Calculated properties

Fe3Co2Ni in Cmmm by PBE -> volume of the unit cell 137.8 Å³, number of formula units Z 2
Zn3Al5 in R-3m by HISS -> volume of the unit cell (hexagonal axes) 379.4 Å³, number of atoms in the cell 24
Fe5Pb in P4/mmm by r²SCAN+rVV10 -> cell volume 84.30 Å³, number of atoms in the cell 6, volume per atom 14.05 Å³
Ca2Pd3As in R-3m by PBEsol -> volume of the unit cell (hexagonal axes, 18 atoms) 329.2 Å³
ZrSiO4 in C2 by PBEsol (remark: doubtful) -> volume of the unit cell 560.2 Å³, number of atoms in the cell 24
KAg2TaS4 in I-42m by PET-OMAD-S (machine-learned potential) (remark: doubtful: it relaxed to a cell whose proportions differ from the given one's by over 8%) -> cell volume 385.3 Å³, number of formula units Z 2
CsTlWO4 in C2/c by r²SCAN -> conventional cell volume (Z = 4) 638.7 Å³
SrIrGe2 in R-3m by r²SCAN -> cell volume (hexagonal axes) 254.7 Å³, number of atoms in the cell 12, volume per atom 21.22 Å³
Ca3N2 in C2/m by r²SCAN -> unit cell volume 513.6 Å³, number of atoms in the cell 30
GaAsO4 in C2/m by r²SCAN -> unit-cell volume (Z = 4) 263.0 Å³
Rh2SiSb in Pmn21 by r²SCAN -> unit-cell volume 129.8 Å³, number of atoms in the cell 8, volume per atom 16.23 Å³
VNbO4 in Pmma by HSE06 -> volume of the unit cell 216.0 Å³, number of atoms in the cell 12
NaBiSiO5 in Pna21 by r²SCAN -> unit cell volume 943.4 Å³, number of formula units Z 8, volume per atom 14.74 Å³
BaSr2Cu2 in P4/mbm by r²SCAN -> unit cell volume (10 atoms) 331.0 Å³, volume per atom 33.10 Å³
Ba12Lu22AgInO48 in P1 by r²SCAN -> unit cell volume (84 atoms) 1257 Å³
WSSe in R3m by PBE+D3(BJ) -> cell volume (hexagonal axes, Z = 3) 166.6 Å³
CrRuF7 in P-1 by r²SCAN+U -> volume of the unit cell (Z = 2) 223.2 Å³, volume per atom 12.40 Å³
4H-Ag in P63/mmc by EAM (force field) -> cell volume V (4 atoms) 68.64 Å³
Cs3As in Fm-3m by r²SCAN+rVV10 -> volume of the conventional unit cell (16 atoms) 663.7 Å³
Cu2TlAlS4 in I-42m by r²SCAN -> conventional cell volume 323.1 Å³, number of formula units Z 2
LiAu4 in I4/m by PBE -> cell volume V (Z = 2) 171.9 Å³
Pb2MgSnSe4 in P2/m by PBEsol -> conventional cell volume 207.2 Å³, number of atoms in the cell 8
GaAl2Ge2As3 in R3m by r²SCAN -> unit-cell volume (hexagonal axes, 24 atoms) 549.8 Å³
La4B2O2N3 in Cm by PBEsol -> unit cell volume (22 atoms) 316.2 Å³
Ag4SnSe5 in I4/m by r²SCAN+rVV10 -> cell volume (Z = 2) 425.8 Å³
Ru2NiGa in P4/mmm by r²SCAN -> cell volume 51.04 Å³, number of formula units Z 1, volume per atom 12.76 Å³
CdCl2-type CoCl2 in R-3m by r²SCAN+U+rVV10 -> unit cell volume (hexagonal axes, Z = 3) 187.9 Å³
Mn2Mo in P63/mmc by SevenNet-0 (machine-learned potential) -> cell volume V (12 atoms) 148.4 Å³
HfZrCl8 in C2 by r²SCAN -> unit cell volume (20 atoms) 533.0 Å³
MoPtTe4 in P-6m2 by LDA -> conventional cell volume 144.6 Å³, number of atoms in the cell 6
AgIn in Pm by r²SCAN -> volume of the unit cell 209.5 Å³, number of formula units Z 5, volume per atom 20.95 Å³
MgHg4STe4 in Imm2 by PET-OMAD-S (machine-learned potential) -> unit cell volume 641.7 Å³, number of formula units Z 2